[MACE-MPA-0 (machine-learned potential)] MgCdSn2O6 (Pmn21): cell volume V = 238.6 Å³, number of atoms in the cell = 20, volume per atom = 11.93 Å³
[vdW-DF3-opt1] Hf2MoSe3Te3 (P3m1): volume of the unit cell = 225.9 Å³, number of atoms in the cell = 9
[GGA-PBEsol] CsAg2Cl2I (P21/m): unit-cell volume = 380.0 Å³, number of formula units Z = 2
[DFT-LDA] Au3InZr4 (P4/mmm): unit cell volume = 151.6 Å³, number of formula units Z = 1
[PET-MAD-S 1.6 (machine-learned potential)] AlB4N5 (R3m): unit cell volume (hexagonal axes) = 202.8 Å³, number of atoms in the cell = 30
[PET-OMat-S (machine-learned potential)] HgSSe4Zn4 (R3m): volume of the conventional unit cell (hexagonal axes, 30 atoms) = 727.1 Å³
[r2SCAN meta-GGA] HfO6PdSr2 (P21/c): unit cell volume = 256.4 Å³, number of formula units Z = 2, volume per atom = 12.82 Å³
[GGA-PBEsol] CaLa2InN (P4/mmm): cell volume V (Z = 1) = 125.7 Å³
[GGA-PBEsol] La3Th (Pm-3m): unit cell volume = 129.4 Å³, number of atoms in the cell = 4
[PET-OMat-S (machine-learned potential)] Pd2Pt6Rh (Immm): unit cell volume = 276.2 Å³, number of atoms in the cell = 18
[HSE03] B2Fe2Ni (P2/m): volume of the conventional unit cell = 45.73 Å³, number of atoms in the cell = 5
[GGA-PBEsol] Ag2F4Mn (Fmmm): unit cell volume = 404.7 Å³, number of atoms in the cell = 28
[MACE-MPA-0 (machine-learned potential)] Cr3MnW2 (Amm2): volume of the conventional unit cell = 159.5 Å³, number of formula units Z = 2
[GGA-PBEsol] AlBInN3 (P3m1): cell volume (Z = 1) = 62.83 Å³, volume per atom = 10.47 Å³
[GGA-PBEsol] HfO8SiSn2 (Immm): conventional cell volume = 267.9 Å³, number of formula units Z = 2
[r²SCAN+rVV10] Mo3O8S6Si4 (P-62m): volume of the conventional unit cell = 333.9 Å³, number of formula units Z = 1
[GAM] AuCuGe2La2Zn4 (Amm2): unit cell volume = 412.6 Å³, number of formula units Z = 2
[MACE-MPA-0 (machine-learned potential)] AlGa3O6 (R3): unit cell volume (hexagonal axes) = 289.0 Å³, number of atoms in the cell = 30
[MACE-MPA-0 (machine-learned potential)] SrPdO2 (P4/mmm): unit cell volume (Z = 1) = 58.66 Å³
[MACE-MPA-0 (machine-learned potential)] FeNb6Sb2 (P-62m): cell volume (9 atoms) = 164.5 Å³, volume per atom = 18.28 Å³
[r2SCAN meta-GGA] Ag4PuF10 (I4/m): volume of the unit cell (Z = 2) = 421.8 Å³
[r2SCAN meta-GGA] Mg2RhSi2 (C2/m): cell volume = 333.6 Å³, number of formula units Z = 4
[rev-vdW-DF2] Br3INp4O4 (I4mm): unit-cell volume = 511.7 Å³, number of formula units Z = 2
[AM05] BaCuFS (P4/nmm): conventional cell volume = 147.5 Å³, number of formula units Z = 2